{"formula": "CaHgZn₂S₄", "sg": "I4̄2m", "xc": "DFT-r2SCAN", "volume per atom [Å3/atom]": 24}
{"formula": "(O₂)PbF₅", "sg": "P1̄", "xc": "r2SCAN+rVV10", "mean Bader charge on lead atoms [e]": 2.52, "mean Bader charge on oxygen atoms [e]": 0.30, "mean Bader charge on fluorine atoms [e]": -0.62}
{"formula": "ZnGa₂O₄", "sg": "Imma", "case": "gallium-on-zinc antisite defect (Ga_Zn)", "xc": "DFT-HSE06", "(+1/0) CTL above the VBM [eV]": 3.34, "(+1/0) CTL below the CBM [eV]": 0.03}
{"formula": "BaNiO₃", "sg": "P6₃mc", "case": "+3% uniaxial deformation along [112̄0]", "xc": "HSE06+BSE", "energy of the first bright exciton [eV]": 2.839}
{"formula": "V₆CoIr", "sg": "Pm3̄", "xc": "DFT-r2SCAN", "bulk modulus B_0 [GPa]": 233}
{"formula": "Mg2IrZn6", "sg": "P42/mnm", "xc": "DFT-r2SCAN", "lightness (L*)": 85, "a*": 2, "CIELAB b*": 7, "C* value in CIELAB color space": 7}
{"formula": "ZnTe", "case": "chlorine-vacancy pair (Cl_Te–V_Te)", "xc": "DFT-HSE06", "remark": "v_Te can rearrange into a lower defect", "pair binding energy for Fermi level at the valence band maximum (energy cost of separating the pair) [eV]": -0.52}
{"formula": "YNi₃Al₂", "sg": "P6/mmm", "xc": "DFT-r2SCAN", "volume per atom [Å3/atom]": 15}
{"formula": "monoclinic La₂SiO₅", "case": "absolute temperature 600 K", "xc": "DFT-r2SCAN", "lattice thermal conductivity κ_L in the a direction [W/m·K]": 1.8, "lattice thermal conductivity along [010] [W/m·K]": 1.7, "κ_L along c [W/m·K]": 2.0}
{"formula": "MoAlB4", "sg": "P6/mmm", "xc": "HSE12s", "volume per atom [Å3/atom]": 8}
{"formula": "Cs₂Al₂O(PO₄)₂", "sg": "P1̄", "xc": "DFT-r2SCAN", "wavenumber of the highest-lying longitudinal polar phonon [cm^-1]": 1239}
{"formula": "(Ti₀.₂₅V₀.₇₅)₂AlC", "sg": "P6₃/mmc", "case": "random solid solution", "xc": "DFT-r2SCAN", "⟨d_NN(Ti–C)⟩ [Å]": 2.08, "⟨d_NN(V–C)⟩ [Å]": 2.02}
{"formula": "LiCo(PO₄)(OH)", "sg": "P1̄", "xc": "DFT-r2SCAN", "formation energy per atom [eV per atom]": -1.9}
{"formula": "Ge₃N₄", "sg": "Cm", "expt.": "Ge3N4 (phase not stated): density = 5.25 g/cm³ (300 K)", "xc": "DFT-r2SCAN", "ρ_calc [g/cm3]": 5.26, "energy relative to competing phases [meV per atom]": 468, "atomization energy per atom [eV per atom]": 4.10}
{"formula": "Ca₄Sc₃N₅", "sg": "Immm", "xc": "phonons alone in r2SCAN, at 300 K", "electronic mean free path ℓ at T = 300 K from r²SCAN, with any spin–orbit coupling correction included [nm]": 22.4, "phonon-limited electrical resistivity at 300 K (r2SCAN, including any spin-orbit correction) [uOhm cm]": 21.19}
{"formula": "Cs₄Ce₃PuSe₈", "sg": "R3̄m", "xc": "r2SCAN+rVV10", "magnetization M [Bohr magnetons per atom]": 0.4}